Computed values

1. C₆H₁₀INO₂ (P1̄, No. 2): r2SCAN+rVV10 volume of the unit cell (Z = 2) 391.6 Å³
2. HfO₈Zr₃ (Pm, No. 6): DFT-PBE conventional cell volume 256.8 Å³, number of formula units Z 1
3. Mg₂Ni₃O₈ (R3̄m, No. 166): r2SCAN+U unit cell volume (hexagonal axes) 403.6 Å³, number of atoms in the cell 39
4. V3MoS6 (P6322): DFT-r2SCAN conventional cell volume (Z = 2) 324.0 Å³
5. FeB-type MnB (Pnma): DFT-r2SCAN cell volume 66.65 Å³, number of atoms in the cell 8, volume per atom 8.332 Å³
6. O₄TaTi (P2₁/c, No. 14): MACE-MPA-0 (machine-learned potential) unit cell volume 138.0 Å³, number of formula units Z 2, volume per atom 11.50 Å³
7. BGaN₃Sc (P3m1, No. 156): DFT-r2SCAN volume of the conventional unit cell 63.32 Å³, number of formula units Z 1, volume per atom 10.55 Å³
8. zinc-blende ZnSe (F-43m): PET-MAD-S 1.6 (machine-learned potential) conventional cell volume (8 atoms) 181.9 Å³